Computed values

Task: estimate the DFT-r2SCAN result for CsCl-type YAu.
Answer: atomization energy per atom 4.68 eV per atom

Task: estimate the AFQMC result for cotunnite-type stannous chloride (on the r2SCAN+rVV10 structure).
Answer: atomization energy per atom 3.26 eV per atom
Experiment gives SnCl2 (Pnma) a cohesive energy of 3.13 eV per atom (heats of formation).

Q: What does DFT-r2SCAN give for Li2MoO4 [R-3]?
A: The atomization energy per atom is 5.20 eV per atom.

Q: What does diffusion Monte Carlo give for alpha-P4S3 [Pnma] (on the r2SCAN+rVV10 structure)?
A: The atomization energy per atom is 3.29 eV per atom.

Q: What does DFT-r2SCAN give for cubic Laves phase LaRh2?
A: The atomization energy per atom is 5.66 eV per atom.

Q: What does DFT-r2SCAN give for Na2CdGe2Se6 [Cc]?
A: The atomization energy per atom is 3.10 eV per atom.

Q: What does diffusion Monte Carlo give for lithium fluoride (on the r2SCAN structure)?
A: The atomization energy per atom is 4.44 eV per atom.
Experimentally, LiF (Fm-3m) has a cohesive energy of 4.42 eV per atom (NaCl type).